compound  symmetry  system  theory  ⟨ε_⊥⟩ [%]
Cu3CS4  I-42m, No. 121  [001] axis strained uniaxially by +1%  r²SCAN  -0.377